Computed values

Fe4Co2SiGe in P-4m2 by r2SCAN meta-GGA → cell volume V 89.32 Å³, number of formula units Z 1
SnInNi₆Sc₈ in No. 10 by r2SCAN meta-GGA → cell volume V (16 atoms) 276.3 Å³
PdNb₄ in No. 12 by mBEEF → cell volume V (Z = 2) 168.8 Å³
Ru₂ScRbO₆ in No. 121 by DFT (PBEsol) → cell volume V 229.2 Å³, number of formula units Z 2, volume per atom 11.46 Å³
HgKRbF₆ in No. 156 by r2SCAN meta-GGA → cell volume V 147.2 Å³, number of formula units Z 1, volume per atom 16.35 Å³
Cu₂AgSbTe₄ in No. 121 by HSE06 hybrid DFT → cell volume V 476.7 Å³, number of atoms in the cell 16, volume per atom 29.79 Å³
Rh₆NbZr in No. 194 by r2SCAN meta-GGA → cell volume V (Z = 2) 236.8 Å³
MoTiN₂ in No. 25 by DFT-LDA → cell volume V 37.64 Å³, number of atoms in the cell 4, volume per atom 9.411 Å³
Pb₂Te₂Se in No. 63 by r2SCAN meta-GGA (remark: doubtful: it relaxed to a cell whose proportions differ from the given one's by over 8%) → cell volume V 654.4 Å³, number of formula units Z 4, volume per atom 32.72 Å³
NaCsS in No. 194 by r2SCAN meta-GGA → cell volume V 193.9 Å³, number of formula units Z 2, volume per atom 32.32 Å³
AgFeO2 in Pna21 by DFT (PBE) → cell volume V (16 atoms) 225.3 Å³
Nb₂HfYGe₂ in No. 99 by r2SCAN meta-GGA → cell volume V (Z = 1) 118.0 Å³, volume per atom 19.67 Å³
TiBaO₂S in No. 123 by MACE-MPA-0 (machine-learned potential) → cell volume V (Z = 1) 82.04 Å³
Ba2SrSc2S6 in I4mm by DFT (PBEsol) → cell volume V 580.6 Å³, number of atoms in the cell 22, volume per atom 26.39 Å³
PbHfBa₂O₆ in No. 87 by optB88-vdW → cell volume V (20 atoms) 312.4 Å³
In₂PtPd in No. 225 by HSE06 hybrid DFT → cell volume V (16 atoms) 280.7 Å³
ReHfKO₆ in No. 46 by r2SCAN meta-GGA → cell volume V 612.0 Å³, number of atoms in the cell 36
Ni₁₅TiGe₄ in No. 123 by r2SCAN meta-GGA → cell volume V (20 atoms) 221.8 Å³
SiGe₅N₈ in No. 6 by DFT (PBE) → cell volume V 173.0 Å³, number of formula units Z 1
ordered Mg₀.₇₅Zn₀.₂₅O in No. 74 by DFT (PBE) → cell volume V 311.8 Å³, number of atoms in the cell 32, volume per atom 9.742 Å³
Be₂Rh in No. 63 by r2SCAN meta-GGA → cell volume V 118.2 Å³, number of formula units Z 4
PdNaH in No. 123 by r2SCAN meta-GGA → cell volume V 41.28 Å³, number of formula units Z 1
HfMnLi₂F₈ in No. 82 by r²SCAN+U → cell volume V 259.0 Å³, number of atoms in the cell 24, volume per atom 10.79 Å³
BaRhO₃ (barium rhodate) in No. 194 by OFR2 → cell volume V (10 atoms) 139.7 Å³, volume per atom 13.97 Å³
Al4B4N7As in Pmm2 by r²SCAN+D3(BJ) → cell volume V 199.4 Å³, number of atoms in the cell 16
SnNi₃Ca₂ in No. 166 by r2SCAN meta-GGA → cell volume V (hexagonal axes) 316.8 Å³, number of formula units Z 3
AlZnMgYSe₅ in No. 156 by optB86b-vdW → cell volume V (Z = 1) 221.0 Å³
Sr₂SnO₄ (strontium orthostannate) in No. 14 by SevenNet-0 (machine-learned potential) → cell volume V (28 atoms) 480.1 Å³, volume per atom 17.15 Å³
Ta₂ZrN in No. 129 by r2SCAN meta-GGA → cell volume V (Z = 2) 123.1 Å³
AlSc₄Y₇N₁₂ in No. 156 by r²SCANh → cell volume V (Z = 1) 316.1 Å³
B1 tantalum carbide by DFT (PBE) → cell volume V (8 atoms) 89.67 Å³
TaMg₂O₃ in No. 12 by r2SCAN meta-GGA → cell volume V 119.3 Å³, number of formula units Z 2